DFT results

KAs(010) (P2$_1$2$_1$2$_1$)/MgBr$_2$(0001) (P$\bar{3}$m1), coincidence cell 2 | r2SCAN+rVV10 | work of separation: 0.105 J/m2 | minimum atom–atom distance between film and substrate: 3.37 Å | interface dipole (ID): 0.0130 eV
Im-3m Li(110) on Fddd BaAu2P4(011) | r2SCAN+rVV10 (remark: this method failed a lab check: work of separation) | work of separation: 1.75 J/m2
PtSi(100) (Pnma)/Mo$_2$C(101) (Pbcn) | r2SCAN+rVV10 | work of separation: 4.08 J/m2 | minimum atom–atom distance between film and substrate: 2.06 Å | work function difference (PtSi minus Mo$_2$C): 1.08 eV
CeO$_2$(110) (Fm$\bar{3}$m)/Mg$_2$Sn(110) (Fm$\bar{3}$m) | r2SCAN+rVV10 | work of separation: 1.77 J/m2 | minimum atom–atom distance between film and substrate: 1.96 Å | interface dipole (ID): -0.72 eV